| Crystal | Symmetry | Method | Remark | Theoretical onset above band gap [eV] | Onset of direct absorption at 10 per μm [eV] | Direct absorption at 589 nm [per μm] | Efficiency of an ideal solar cell 0.5 μm thick by direct absorption [%] |
|---|---|---|---|---|---|---|---|
| Ag2USb2S6 | C2/m | r2SCAN shifted to the HSE06 gap | - | 0.25 | 2.20 | 1.7 | 20.9 |
| BaCaPI | R3m | r2SCAN+rVV10 shifted to the HSE06 gap | - | 0.15 | 2.63 | 0.00 | 15.5 |
| Bi$_{2}$PdRuHf$_{2}$ | I-42d, #122 | r2SCAN shifted to the HSE06 gap | - | 0.06 | 1.58 | 24 | 16.3 |
| InBiBa$_{2}$Te$_{5}$ | Cmc2$_{1}$, #36 | r2SCAN shifted to the HSE06 gap + SOC | - | 0.11 | 1.73 | 20 | 29.8 |
| Cu$_{2}$CmO$_{4}$ | I4$_{1}$/a, #88 | r2SCAN shifted to the HSE06 gap | - | 0.02 | 1.88 | 34 | 26.6 |
| FeSi$_{4}$As$_{4}$ | P1, #1 | r2SCAN shifted to the HSE06 gap | - | 0.17 | 2.36 | 4.1 | 21.6 |
| MgTl$_{2}$GeSe$_{4}$ | I-42m, #121 | r2SCAN+rVV10 shifted to the HSE06 gap | - | 1.05 | 2.60 | 1.2 | 10.4 |
| Ca2Y3Si3O13 | P63/m | r2SCAN shifted to the HSE06 gap | - | 0.01 | 2.48 | 7.3 | 31.5 |
| C38H12F10N4 | P-1 | r2SCAN+rVV10 shifted to the HSE06 gap | - | 0.14 | 2.15 | 0.00 | 18.9 |
| SrOs2F11 | I4/mcm | r2SCAN shifted to the HSE06 gap | - | 0.02 | 0.67 | 0.00 | 5.4 |
| ErPrK$_{2}$Se$_{4}$ | P2/m, #10 | r2SCAN+rVV10 shifted to the HSE06 gap | 4f levels left out | 0.57 | 3.42 | 0.00 | 3.6 |
| AmRb$_{3}$O$_{4}$ | P2/c, #13 | r2SCAN shifted to the HSE06 gap | - | 0.17 | 2.22 | 0.00 | 16.7 |